Simulation summary

[PET-MAD-S 1.6 (machine-learned potential)] TiV2Si2 (space group P4/mbm, tetragonal): unit-cell volume (Z = 2) = 136.5 Å³
[DFT-PBEsol] Cu6Pd2Sn3 (space group C2/m): conventional cell volume (Z = 2) = 321.1 Å³, volume per atom = 14.59 Å³
[DFT-r2SCAN] Zr4AuC2S (space group P-6m2, hexagonal): cell volume V = 130.4 Å³, number of formula units Z = 1
[DFT-PBEsol] V4Pd (space group Fmmm, orthorhombic): volume of the unit cell (Z = 4) = 265.5 Å³
[MS0] ordered MgSe0.2S0.4Te0.4 (space group Imm2, orthorhombic): volume of the unit cell = 548.6 Å³, number of atoms in the cell = 20, volume per atom = 27.43 Å³
[DFT-PBEsol] ordered PdGe0.5Si0.5 (space group Pmc21, orthorhombic): cell volume V = 121.6 Å³, number of atoms in the cell = 8
[DFT-r2SCAN] Ni2Ga2Si (space group I4/mmm): cell volume V = 128.4 Å³, number of formula units Z = 2, volume per atom = 12.84 Å³
[DFT-r2SCAN] Cd6S2SeTe3 (space group Cm): unit-cell volume = 735.3 Å³, number of formula units Z = 2